First-principles data

formula	symmetry	method	remark	result	experimental value
YLuV2O8	I-4, tetragonal	PBEsol	-	ρ 5.992 g/cm3; average nearest-neighbour interatomic distance 1.822 Å; cell parameter a 4.979 Å; length of lattice vector c 11.04 Å; average of the 8 shortest interatomic distances from the Y site 2.342 Å	-
a-Sn0.61Ga0.32Zn0.07O1.77	-	r²SCAN+rVV10	a learned potential made the glass	mass density 6.21 g/cm3	-
Cu3SF	P31c, trigonal	r²SCAN+rVV10	-	ρ 5.77 g/cm3; decomposition energy (negative if stable) 74 meV/atom; atomization energy per atom 3.89 eV atom⁻¹	-
Cs2Hg2NiBr8	C2/m, monoclinic	r²SCAN+rVV10	-	ρ 5.36 g/cm3; decomposition energy (negative if stable) 72 meV/atom; atomization energy per atom 2.53 eV atom⁻¹	-
TlTaF6	R-3m	HSE06	-	ρ 5.454 g/cm3; average nearest-neighbour interatomic distance 2.076 Å; cell parameter a 5.723 Å; average of the 12 shortest interatomic distances from the Tl site 3.264 Å	-
YCo2Ga	Pmma, orthorhombic	r2SCAN	-	ρ 6.96 g/cm3	-
Nb2S3	Pnnm, orthorhombic	r²SCAN+rVV10	-	ρ 5.18 g/cm3; atomization energy per atom 5.91 eV atom⁻¹; density of states at the Fermi energy 0.102 per eV per atom	Nb2S3 (phase not stated): density 6 g/cm³ (x-ray)
SiO2	I41/amd	r2SCAN	-	ρ 3.90 g/cm3; decomposition energy (negative if stable) 213 meV/atom; atomization energy per atom 6.26 eV atom⁻¹	SiO2 (hexagonal quartz-like): density 2.65 g/cm³; SiO2 (α-quartz, P3121): cohesive energy 1857 kJ/mol, or 6.416 eV per atom (298 K, atomisation enthalpy at 25 °C)
BiHfS3	Pnma, orthorhombic	r²SCAN+rVV10	-	ρ 5.80 g/cm3	-
LaAsS3	P2_1/m, monoclinic	r2SCAN	elastically unstable	ρ 4.47 g/cm3	-
Na3ZnSb3	C2/m, monoclinic	r²SCAN+rVV10	-	ρ 4.41 g/cm3; decomposition energy (negative if stable) 40 meV/atom; atomization energy per atom 2.31 eV atom⁻¹; density of states at the Fermi energy 0.10 per eV per atom	-
amorphous Ge10Se76S14	-	r²SCAN+rVV10	a learned potential made the glass	mass density 3.941 g/cm3; tensile modulus 12.443 GPa; mean coordination 2.207; average bond distance 2.332 Å; energy of formation 0.000 eV atom⁻¹	-
TlCu2TaS4	Ama2, orthorhombic	r2SCAN	-	ρ 5.66 g/cm3; decomposition energy (negative if stable) 0 meV/atom; atomization energy per atom 4.45 eV atom⁻¹	-
Ta2NbTe6	C2/m, monoclinic	vdW-DF3-opt2	-	ρ 8.60 g/cm3; decomposition energy (negative if stable) -4 meV/atom; density of states at the Fermi energy 0.38 per eV per atom	-
Y5Co22Al3	Cmmm	r2SCAN	-	ρ 7.11 g/cm3; decomposition energy (negative if stable) 25 meV/atom; atomization energy per atom 4.69 eV atom⁻¹; density of states at the Fermi energy 0.68 per eV per atom	-
SrY2BiSe6	P2/m, monoclinic	r2SCAN	-	ρ 5.08 g/cm3; decomposition energy (negative if stable) 89 meV/atom; atomization energy per atom 4.36 eV atom⁻¹	-
ScAlGe	Cmcm, orthorhombic	r2SCAN	-	ρ 4.48 g/cm3; decomposition energy (negative if stable) -23 meV/atom; atomization energy per atom 4.47 eV atom⁻¹; density of states at the Fermi energy 0.31 per eV per atom	-
In3P2	Cm	r²SCAN+rVV10	-	ρ 5.17 g/cm3; decomposition energy (negative if stable) 33 meV/atom; atomization energy per atom 3.26 eV atom⁻¹; density of states at the Fermi energy 0.08 per eV per atom	-
LaInOSe2	Aem2, orthorhombic	r2SCAN	-	ρ 6.13 g/cm3	-
amorphous Ge44Te56	-	r²SCAN+rVV10	a learned potential made the glass	mass density 5.46 g/cm3	-
RbNaCa2I6	P-31m	r²SCAN+rVV10	-	ρ 3.53 g/cm3; decomposition energy (negative if stable) 29 meV/atom; atomization energy per atom 3.24 eV atom⁻¹	-
LuAl3C3	P6_3/mmc, hexagonal	r2SCAN	-	ρ 5.73 g/cm3; decomposition energy (negative if stable) -85 meV/atom; atomization energy per atom 5.89 eV atom⁻¹	-
CaY2O4	I-42d, tetragonal	r2SCAN	-	ρ 5.35 g/cm3; decomposition energy (negative if stable) 95 meV/atom; atomization energy per atom 6.69 eV atom⁻¹	-
a-Mg0.28Ta0.26Hf0.24Al0.22O1.74	-	r²SCAN+rVV10	a learned potential made the glass	mass density 6.736 g/cm3; tensile modulus 129.520 GPa; average coordination number of the cations 5.529; average bond distance 2.003 Å; energy of formation -3.239 eV atom⁻¹	-